Compound	Space group	Theory	Conventional cell volume [Å³]	Number of atoms in the cell	Volume per atom [Å³]
AgAl3As2Te2	P-4m2, No. 115	r2SCANh	211.8	8	26.47